Calculated properties

Task: estimate the DFT-LDA result for LiZnN (space group F-43m).
Answer: Poisson's ratio ν<sub>H</sub> in the Hill approximation 0.208, speed of sound (longitudinal, polycrystalline) 7.292 km/s, S-wave velocity of the polycrystalline material 4.426 km/s and Debye temperature from elastic constants 695.3 K

Task: estimate the GGA-PBEsol result for TiOF<sub>2</sub> (space group Cmmm) (using the NbOF<sub>2</sub> cell parameters) (remark: doubtful: two programs disagree under PBEsol).
Answer: Poisson's ratio ν<sub>H</sub> in the Hill approximation 0.185

Q: What does r²SCAN give for CoPt<sub>2</sub>Cu (space group Pmmm)?
A: The Poisson's ratio ν<sub>H</sub> in the Hill approximation is 0.329, the speed of sound (longitudinal, polycrystalline) is 4.560 km/s, the S-wave velocity of the polycrystalline material is 2.300 km/s and the Debye temperature from elastic constants is 322.8 K.

Task: estimate the GGA-PBEsol result for AlNi<sub>3</sub>Pt<sub>4</sub> (space group I4/mmm).
Answer: Poisson's ratio ν<sub>H</sub> in the Hill approximation 0.318, speed of sound (longitudinal, polycrystalline) 4.897 km/s, S-wave velocity of the polycrystalline material 2.528 km/s and Debye temperature from elastic constants 357.6 K

Q: What does GGA-PBEsol give for Ba<sub>3</sub>SnO<sub>5</sub> (space group P-43m) (using the Ba<sub>3</sub>GeO<sub>5</sub> cell parameters)?
A: The Poisson's ratio ν<sub>H</sub> in the Hill approximation is 0.410, the speed of sound (longitudinal, polycrystalline) is 4.511 km/s, the S-wave velocity of the polycrystalline material is 1.762 km/s and the Debye temperature from elastic constants is 223.8 K.

Q: What does GGA-PBEsol give for NbV<sub>4</sub>Rh (space group F-43m)?
A: The Poisson's ratio ν<sub>H</sub> in the Hill approximation is 0.344, the speed of sound (longitudinal, polycrystalline) is 6.167 km/s, the S-wave velocity of the polycrystalline material is 3.007 km/s and the Debye temperature from elastic constants is 418.1 K.

Task: estimate the GGA-PBEsol result for TaRh (space group P2/m).
Answer: Poisson's ratio ν<sub>H</sub> in the Hill approximation 0.411, speed of sound (longitudinal, polycrystalline) 4.584 km/s, S-wave velocity of the polycrystalline material 1.778 km/s and Debye temperature from elastic constants 241.0 K